First-principles data

SrCaSi [Pnma] was studied in PET-MAD-S 1.6 (machine-learned potential), where its volume of the unit cell equals 362.8 Å³ and its number of formula units Z equals 4.
Within r2SCAN, Ca$_{2}$Pt$_{3}$AgGa$_{4}$ [P$\bar{4}$m2] is found to have a volume of the unit cell (Z = 1) of 191.4 Å³.
Hf$_{2}$Ta$_{5}$C$_{7}$ [I4/mmm] was studied in SevenNet-0 (machine-learned potential), where its cell volume V (Z = 2) equals 323.9 Å³.
wurtzite InN [P63mc] was studied in PBEsol, where its volume of the conventional unit cell (4 atoms) equals 62.00 Å³.
3C-SiC [F-43m] was studied in LDA, where its unit cell volume (8 atoms) equals 80.59 Å³ and its volume per atom equals 10.07 Å³.
Within r2SCAN, L12 LaPd3 [Pm-3m] is found to have a cell volume V of 74.16 Å³ and a number of formula units Z of 1.
Within PET-OMat-S (machine-learned potential), Ba2SnPbS4 [P21] is found to have a conventional cell volume (16 atoms) of 505.3 Å³ and a volume per atom of 31.58 Å³.
Li2SrSiO4 [P3121] was studied in PBEsol, where its cell volume equals 270.2 Å³ and its number of formula units Z equals 3.
Pb$_{3}$SeTe$_{2}$ [I4/mmm] was studied in PET-OMAD-S (machine-learned potential), where its conventional cell volume (12 atoms) equals 382.3 Å³ and its volume per atom equals 31.86 Å³.
tetragonal CsZn4P2As [P4/mmm, #123] was studied in r2SCAN, where its cell volume V (8 atoms) equals 176.9 Å³.
Within r2SCAN, CsSb$_{3}$F$_{10}$ [Cm] is found to have a unit cell volume of 551.9 Å³ and a number of atoms in the cell of 28.
NiCu$_{3}$Ag$_{2}$ [P$\bar{3}$m1] was studied in PET-OMAD-S (machine-learned potential), where its unit cell volume equals 78.54 Å³ and its number of formula units Z equals 1.